We ran MEAM (force field) on Cr8Co (space group I4/mmm) and found that its cell volume (Z = 2) is 211.4 Å³. We ran PET-OMAD-S (machine-learned potential) on sodium bismuth selenide (NaBiSe2) (space group No. 166) and found that its cell volume (hexagonal axes) is 316.8 Å³ and its number of formula units Z is 3. When NaLa2TaS4O2 (space group No. 1) is calculated with PBEsol, the cell volume (10 atoms) is 208.6 Å³. We ran PBEsol on Sc3Ir3Rh3AlGa2 (space group No. 44) and found that its cell volume (24 atoms) is 351.9 Å³. We ran r2SCAN on Dy2O2(O2) (space group No. 164) and found that its cell volume is 81.30 Å³ and its number of atoms in the cell is 6. When Sr2Mn2OF6 (space group No. 227) is calculated with r2SCAN+rVV10, the cell volume (88 atoms) is 1292 Å³. When Ca3Fe2B4C4AsP (space group No. 41) is calculated with PBEsol, the cell volume is 724.2 Å³ and the number of atoms in the cell is 60. We ran r2SCAN+D3(BJ)-ATM on BaSrPBr (space group No. 160) and found that its cell volume (hexagonal axes, Z = 3) is 409.7 Å³. We ran PBE+U on potassium chromium aluminum oxide (K2Cr2Al2O7) (space group No. 164) and found that its cell volume is 261.3 Å³ and its number of formula units Z is 1. We ran r2SCAN on calcium lanthanum oxide (Ca9La2O9) (space group No. 139) and found that its cell volume (40 atoms) is 640.0 Å³ and its volume per atom is 16.00 Å³. When NaMn2V2(PO4)3 (space group No. 15) is calculated with r2SCAN+U, the cell volume is 896.8 Å³ and the number of formula units Z is 4. We ran r2SCAN on Mg3Mo (space group P4/nmm) and found that its cell volume (Z = 4) is 327.0 Å³. When strontium calcium indium nitride (Sr2Ca2In2N) (space group No. 141) is calculated with r2SCAN, the cell volume (Z = 4) is 770.6 Å³ and the volume per atom is 27.52 Å³. When ZnLa2 (space group Cmcm) is calculated with HSE06, the cell volume is 372.0 Å³ and the number of formula units Z is 4. We ran PET-MAD-S 1.6 (machine-learned potential) on TiVMo6 intermetallic (space group No. 123) and found that its cell volume (Z = 1) is 122.9 Å³ and its volume per atom is 15.36 Å³. When calcium cadmium hydride (Ca2CdH6) (space group No. 139) is calculated with PBEsol, the cell volume (18 atoms) is 195.9 Å³. When zinc-blende GaP (space group F-43m) is calculated with PBEsol, the cell volume is 160.6 Å³ and the number of formula units Z is 4. When beta-Zn2V2O7 (space group No. 12) is calculated with PBEsol, the cell volume (Z = 2) is 264.0 Å³. We ran HSE06 on Nb3MoSi2Ge2 (space group Pmm2) and found that its cell volume (Z = 1) is 128.1 Å³. When cubic Laves phase LaRh2 is calculated with rVV10, the cell volume (24 atoms) is 470.9 Å³ and the volume per atom is 19.62 Å³. When Cd2Zn2STe3 (space group No. 160) is calculated with WC, the cell volume (hexagonal axes) is 679.7 Å³, the number of atoms in the cell is 24 and the volume per atom is 28.32 Å³. We ran PBEsol on LaCoIn5 intermetallic (space group No. 123) and found that its cell volume (7 atoms) is 159.1 Å³ and its volume per atom is 22.73 Å³. We ran PBEsol on KLuRuH6 (space group F-43m) and found that its cell volume (Z = 4) is 363.1 Å³ and its volume per atom is 10.09 Å³. When CsRbMgFeH6 (space group P3m1) is calculated with PBEsol, the cell volume (Z = 1) is 153.6 Å³ and the volume per atom is 15.36 Å³. We ran r2SCAN+rVV10 on C8H10F3N3O3 (space group No. 2) and found that its cell volume is 509.8 Å³ and its number of formula units Z is 2. We ran r2SCAN on cesium nickel antimonide (Cs2NiSb2) (space group No. 139) and found that its cell volume (Z = 8) is 1802 Å³. When HCoO2 (space group Pnnm) is calculated with PBEsol, the cell volume (8 atoms) is 53.65 Å³. When Li2Hg2PSb (space group R3m) is calculated with HSE06, the cell volume (hexagonal axes, 18 atoms) is 393.1 Å³ and the volume per atom is 21.84 Å³. When Ag4AuRu3(SO4)8 (space group No. 12) is calculated with r2SCAN, the cell volume is 1253 Å³ and the number of formula units Z is 2. We ran r2SCAN on Mn4FeB2P (space group No. 140) and found that its cell volume is 319.0 Å³, its number of atoms in the cell is 32 and its volume per atom is 9.970 Å³. We ran r2SCAN+rVV10 on CeSnPN (space group No. 166) and found that its cell volume (hexagonal axes) is 506.2 Å³ and its number of atoms in the cell is 24. We ran PBEsol on scandium copper indium oxide (ScCu2InO4) (space group No. 12) and found that its cell volume (16 atoms) is 211.1 Å³.